Simulation summary

- vertical WSi2N4/MoSeTe heterostructure of monolayers: r2SCAN+rVV10 with HSE06 band edges electron barrier from the lower sheet into the upper 0.383 eV
- vertical YOI/GeSe heterostructure of monolayers: r2SCAN+rVV10 with HSE06 band edges electron barrier from the lower sheet into the upper 0.714 eV
- SnO on MoTeS: r2SCAN+rVV10 with HSE06 band edges electron barrier from the lower sheet into the upper 2.38 eV
- vertical Mo0.25W0.75Te2/WTe2 heterostructure of monolayers: r2SCAN+rVV10 with HSE06 band edges electron barrier from the lower sheet into the upper -0.00627 eV
- PtSeTe on BiOBr: r2SCAN+rVV10 with HSE06 band edges (remark: unreliable, as it has next to no gap) electron barrier from the lower sheet into the upper 1.12 eV
- vertical WSeTe/SnS heterostructure of monolayers: r2SCAN+rVV10 with HSE06 band edges electron barrier from the lower sheet into the upper -0.250 eV
- vertical PbBi2Te4/BiOI heterostructure of monolayers: r2SCAN+rVV10 with HSE06 band edges electron barrier from the lower sheet into the upper -0.146 eV
- vertical arsenene/WSTe heterostructure of monolayers: r2SCAN+rVV10 with HSE06 band edges electron barrier from the lower sheet into the upper -0.529 eV